Simulation summary

We ran r2SCAN with HSE06 band edges on copper-site magnesium (Mg$_{Cu}$) in HfCu$_2$Se$_3$ (C2/m) (crystallographic site 4i, (x, y, z) = (0.04, 0, 0.16)) and found that its (+1/0) CTL above the VBM is 1.21 eV and its (+1/0) CTL below the CBM is 0.06 eV.

When AgF$_2$ (Immm) (biaxial ε$_∥$ = +3%, (010) plane) is calculated with r2SCAN+D3(BJ), the unit-cell parameter a is 3.515 angstrom, the cell parameter along the c axis is 5.601 angstrom, the volumetric mass density is 5.795 g/cm3, the nearest-neighbor distance averaged over all atoms is 2.148 angstrom, the distance from silver to the closest atom in its first coordination shell is 2.148 angstrom and the first-shell Ag bond distance (max.) is 2.148 angstrom. In the lab, unstrained AgF2 (Pbca) shows a density of 5.942 g/cm³ (293 K).

When Rb6HgSe4 (P63mc) is calculated with HSE06, the theoretical smallest direct gap is 2.19 eV, the theoretical electronic band gap E$_g$ with SOC included is 2.10 eV and the theoretical minimum direct band gap with spin-orbit coupling is 2.10 eV.

When a silicon monovacancy (V$_{Si}$) in Ag$_2$SiTe$_3$ (Cc) (at the allowed chemical potentials that minimize its formation energy) is calculated with r2SCAN+rVV10 with HSE06 band edges, the formation energy in the +2 charge state with the Fermi level at the valence band maximum is 1.36 eV, the formation energy in the +1 charge state with the Fermi level at the valence band maximum is 1.39 eV, the formation energy in the 0 charge state with the Fermi level at the valence band maximum is 1.23 eV, the formation energy in the -1 charge state with the Fermi level at the valence band maximum is 1.58 eV, the formation energy in the -2 charge state with the Fermi level at the valence band maximum is 2.06 eV and the formation energy in the -3 charge state with the Fermi level at the valence band maximum is 3.34 eV.